Simulation summary

## CuBe3 [P-4m2, #115]
DFT (r2SCAN) results
magnetic moment: 0.00 μB/formula unit

## Na3Ti8B18 [P-6m2, #187]
r²SCAN+rVV10 results
magnetic moment: 0.00 μB/formula unit

## LiFeHf2O6 [R3]
r²SCAN+rVV10 results
remark: another spin order may be lower
magnetic moment: 5.0 μB/formula unit

## ThPt15In2Sn2 [P2/m, #10]
DFT (r2SCAN) results
magnetic moment: 0.00 μB/formula unit

## tricalcium disilicate [Ima2, #46]
DFT (r2SCAN) results
magnetic moment: 0.00 μB/formula unit

## Sn8Ge15RuO48 [P1, #1]
DFT (r2SCAN) results
magnetic moment: 0.00 μB/formula unit

## TaMoO5 [C2/c, #15]
r²SCAN+U results
remark: the magnetic order is undecided
magnetic moment: 1.00 μB/formula unit

## NaAcF4 [P3, #143]
DFT (r2SCAN) results
magnetic moment: 0.00 μB/formula unit

## Re7B3 [P63mc, #186]
DFT (r2SCAN) results
magnetic moment: 0.00 μB/formula unit

## Ta5Nb6Re3Os4 [Cmmm, #65]
DFT (r2SCAN) results
magnetic moment: 0.00 μB/formula unit

## In15CrSe16S8 [Cm, #8]
r²SCAN+rVV10 results
remark: the magnetic order is undecided
magnetic moment: 3.00 μB/formula unit

## BaCo2P2 [I4/mmm, #139]
DFT (r2SCAN) results
remark: the magnetic order is undecided
magnetic moment: 1.06 μB/formula unit

## ScNi2P2 [P-3m1, #164]
DFT (r2SCAN) results
magnetic moment: 0.00 μB/formula unit

## rubidium iron diphosphate [P21/c, #14]
r²SCAN+U results
magnetic moment: 0.00 μB/formula unit

## cuspidine-type Gd4Al2O9
DFT (r2SCAN) results
remark: the magnetic order is undecided
magnetic moment: 0.00 μB/formula unit

## YBi2O4I [P4/mmm, #123]
r²SCAN+D4 results
magnetic moment: 0.00 μB/formula unit

## VNiPt2 [Pmmn, #59]
DFT (r2SCAN) results
magnetic moment: 0.00 μB/formula unit

## LaMn4Sn2 [P4/nmm, #129]
DFT (r2SCAN) results
magnetic moment: 3.92 μB/formula unit

## Mg2FeIr5B2 [P4/mbm]
DFT (r2SCAN) results
magnetic moment: 0.00 μB/formula unit

## BaCu3O4 [Cmmm, #65]
DFT (r2SCAN) results
remark: doubtful; other calculations of this phase find no net moment
magnetic moment: 1.00 μB/formula unit

## Na2PtTe [Cmcm, #63]
rev-vdW-DF2 results
magnetic moment: 0.00 μB/formula unit

## Np2BrCl7 [P1]
r²SCAN+rVV10 results
magnetic moment: 6.0 μB/formula unit

## NaCl-type gallium(III) nitride
DFT (r2SCAN) results
magnetic moment: 0.00 μB/formula unit

## hollandite RbV4O8
DFT (r2SCAN) results
magnetic moment: 5.00 μB/formula unit